La2ScAg3Sn4 (P-4m2) | r²SCAN | permittivity at 633 nm (ε1) 3.4 | permittivity at 633 nm (ε2) 23
Ba₂SrO₃ (No. 71), -1.5% uniaxial strain along [010] | r²SCAN | energy relative to the unstrained cell 1.719 meV/atom | uniaxial stress, positive in tension -1.893 GPa
MoW (P4/mmm), 3 + 3 superlattice | r²SCAN | density of states within about 0.4 eV of the Fermi level 0.522 states/eV per atom | Poisson's ratio (Hill average) 0.303 | longitudinal speed of sound in a polycrystal 5.671 km/s | transverse speed of sound in a polycrystal 3.014 km/s | elastic Debye temperature 399.9 K
RhPO₄ (No. 74) | r²SCAN with spin–orbit coupling (remark: The undoped crystal's own electrons and holes change the coefficient by 10 μV/K or more up to 10¹⁸ per cm³ at 900 K, and the second set's often at heavier doping and lower temperature too. Those values hang on the gap, and on giving electrons and holes the same relaxation time. r2SCAN usually makes a gap too narrow. HSE06 gives these bands a gap of 3.14 eV) | undoped Seebeck coefficient with scattering by density of states (900 K) -762 μV/K